{"compound": "rock-salt BaS", "space_group": "Fm-3m, cubic", "method": "PBEsol+D3(BJ)", "conventional cell volume (Z = 4) [Å³]": 247.2}
{"compound": "LaAl3Te6", "space_group": "C2/c", "method": "r2SCAN+rVV10", "unit cell volume (Z = 8) [Å³]": 2651}
{"compound": "Al3Pt2", "space_group": "P-3m1", "method": "MACE-MPA-0 (machine-learned potential)", "conventional cell volume [Å³]": 80.80, "number of atoms in the cell": 5}
{"compound": "Sr₂Mg₃Zn₄Al", "space_group": "P-4m2, tetragonal", "method": "r²SCAN", "unit cell volume [Å³]": 232.1, "number of atoms in the cell": 10, "volume per atom [Å³]": 23.21}
{"compound": "MgCuZn2Se4", "space_group": "I-42m", "method": "GGA-PBEsol", "unit cell volume (16 atoms) [Å³]": 362.6}
{"compound": "Mn₂Fe₃Ga₃", "space_group": "Cm, monoclinic", "method": "r²SCAN", "unit-cell volume (Z = 2) [Å³]": 210.1}
{"compound": "Cr₃O₈", "space_group": "P-1, triclinic", "method": "PBE+U", "unit cell volume [Å³]": 178.6, "number of atoms in the cell": 11, "volume per atom [Å³]": 16.24}
{"compound": "TiNb₂TaC₄", "space_group": "Pmm2, orthorhombic", "method": "optB88-vdW", "unit cell volume [Å³]": 89.01, "number of formula units Z": 1}
{"compound": "Hf₅Ni₂Bi", "space_group": "I4/mcm, tetragonal", "method": "r²SCAN", "unit cell volume [Å³]": 637.4, "number of formula units Z": 4, "volume per atom [Å³]": 19.92}
{"compound": "Al₄TeSe₂S", "space_group": "P3m1, trigonal", "method": "PBE+D3(BJ)", "volume of the conventional unit cell [Å³]": 201.2, "number of formula units Z": 1}
{"compound": "Ti₄Si₅Ge₃", "space_group": "Cm, monoclinic", "method": "PET-OMat-S (machine-learned potential)", "unit cell volume [Å³]": 362.9, "number of formula units Z": 2}
{"compound": "Zn2SeTe", "space_group": "P-4m2", "method": "PET-OMat-S+D3(BJ) (machine-learned potential)", "unit cell volume (4 atoms) [Å³]": 101.6}